Calculated properties

Ho(TeO3)Cl [Pnma]
functional: r2SCAN
ratio of bulk to shear moduli (K/G): 2.13
longitudinal acoustic velocity: 3.69 km s⁻¹
transverse elastic wave velocity v_t: 1.98 km s⁻¹
average speed of sound: 2.21 km s⁻¹
Debye temperature: 246 K
minimal lattice thermal conductivity (k_min): 0.59 W/(m·K)

monoclinic AgRhTe4 [P2/m, monoclinic]
functional: r²SCAN+rVV10
remark: metallic, and in good metals electrons carry most of the heat
ratio of bulk to shear moduli (K/G): 1.63
longitudinal acoustic velocity: 3.19 km s⁻¹
transverse elastic wave velocity v_t: 1.85 km s⁻¹
average speed of sound: 2.06 km s⁻¹
Debye temperature: 206 K
minimal lattice thermal conductivity (k_min): 0.44 W/(m·K)

Sn3Ge2Te6 [R-3m]
functional: r²SCAN+rVV10
remark: metallic, and in good metals electrons carry most of the heat
ratio of bulk to shear moduli (K/G): 2.84
longitudinal acoustic velocity: 2.94 km s⁻¹
transverse elastic wave velocity v_t: 1.44 km s⁻¹
average speed of sound: 1.61 km s⁻¹
Debye temperature: 155 K
minimal lattice thermal conductivity (k_min): 0.34 W/(m·K)

tetragonal CaAu5In [I-4m2, tetragonal]
functional: r2SCAN
remark: metallic, and in good metals electrons carry most of the heat
ratio of bulk to shear moduli (K/G): 5.51
longitudinal acoustic velocity: 3.13 km s⁻¹
transverse elastic wave velocity v_t: 1.20 km s⁻¹
average speed of sound: 1.36 km s⁻¹
Debye temperature: 149 K
minimal lattice thermal conductivity (k_min): 0.42 W/(m·K)

Ti6IrSe2 [P-62m]
functional: r2SCAN
remark: metallic, and in good metals electrons carry most of the heat
ratio of bulk to shear moduli (K/G): 2.05
longitudinal acoustic velocity: 5.80 km s⁻¹
transverse elastic wave velocity v_t: 3.15 km s⁻¹
average speed of sound: 3.52 km s⁻¹
Debye temperature: 414 K
minimal lattice thermal conductivity (k_min): 1.1 W/(m·K)

triclinic Ba3WO6 [P-1, triclinic]
functional: r2SCAN
ratio of bulk to shear moduli (K/G): 3.10
longitudinal acoustic velocity: 4.27 km s⁻¹
transverse elastic wave velocity v_t: 2.03 km s⁻¹
average speed of sound: 2.28 km s⁻¹
Debye temperature: 262 K
minimal lattice thermal conductivity (k_min): 0.69 W/(m·K)

tetragonal TaZn2Ga [P4/mmm, tetragonal]
functional: r2SCAN
remark: metallic, and in good metals electrons carry most of the heat
ratio of bulk to shear moduli (K/G): 1.64
longitudinal acoustic velocity: 5.02 km s⁻¹
transverse elastic wave velocity v_t: 2.91 km s⁻¹
average speed of sound: 3.23 km s⁻¹
Debye temperature: 391 K
minimal lattice thermal conductivity (k_min): 1.0 W/(m·K)

monoclinic SrPdPtBi2 [P2_1/m, monoclinic]
functional: r²SCAN+rVV10
remark: metallic, and in good metals electrons carry most of the heat
ratio of bulk to shear moduli (K/G): 4.61
longitudinal acoustic velocity: 3.10 km s⁻¹
transverse elastic wave velocity v_t: 1.27 km s⁻¹
average speed of sound: 1.44 km s⁻¹
Debye temperature: 146 K
minimal lattice thermal conductivity (k_min): 0.37 W/(m·K)

cubic Sr4CuFe3O12 [Im-3m, cubic]
functional: r²SCAN+U
remark: metallic, and in good metals electrons carry most of the heat
ratio of bulk to shear moduli (K/G): 1.66
longitudinal acoustic velocity: 6.86 km s⁻¹
transverse elastic wave velocity v_t: 3.97 km s⁻¹
average speed of sound: 4.40 km s⁻¹
Debye temperature: 584 K
minimal lattice thermal conductivity (k_min): 1.6 W/(m·K)

cubic MgCu4Ge [F-43m, cubic]
functional: r2SCAN
remark: metallic, and in good metals electrons carry most of the heat
ratio of bulk to shear moduli (K/G): 2.15
longitudinal acoustic velocity: 5.14 km s⁻¹
transverse elastic wave velocity v_t: 2.75 km s⁻¹
average speed of sound: 3.07 km s⁻¹
Debye temperature: 384 K
minimal lattice thermal conductivity (k_min): 1.0 W/(m·K)

perovskite CsCaH3 [Pm-3m, cubic]
functional: r2SCAN
ratio of bulk to shear moduli (K/G): 1.20
longitudinal acoustic velocity: 4.19 km s⁻¹
transverse elastic wave velocity v_t: 2.63 km s⁻¹
average speed of sound: 2.90 km s⁻¹
Debye temperature: 320 K
minimal lattice thermal conductivity (k_min): 0.73 W/(m·K)

triclinic MgAuO2 [P-1, triclinic]
functional: r2SCAN
ratio of bulk to shear moduli (K/G): 2.68
longitudinal acoustic velocity: 4.89 km s⁻¹
transverse elastic wave velocity v_t: 2.44 km s⁻¹
average speed of sound: 2.74 km s⁻¹
Debye temperature: 352 K
minimal lattice thermal conductivity (k_min): 1.0 W/(m·K)